Computed values

formula, space group, theory, volume of the conventional unit cell (hexagonal axes) [Å³], number of atoms in the cell
rhombohedral Sc₂Zr₃Zn₂, #160, HISS, 438.7, 21